Computed values

[HSE06] GdNi2B2C (gadolinium nickel borocarbide) in I4/mmm: min. optical phonon freq. at Γ (imag. as negative) = 110.5 1/cm
[r2SCAN] B5NAs4 in Imm2: min. optical phonon freq. at Γ (imag. as negative) = -331.5 1/cm
[PBEsol] NiPd4Al5 in P4/mmm: min. optical phonon freq. at Γ (imag. as negative) = 67.56 1/cm, basal-plane resistivity due to electron-phonon scattering at 300 K = 7.773 μΩ-cm, ρ_c (phonon-limited, 300 K) = 9.675 μΩ-cm, EPC constant λ = 0.413, electron MFP at 300 K = 13.65 nm
[vdW-DF] Sr2AuAs in Fm-3m: min. optical phonon freq. at Γ (imag. as negative) = 62.99 1/cm